Simulation summary

1. Hf₃Si₃N₈ in R3: PBE cell volume V (hexagonal axes, 42 atoms) 497.5 Å³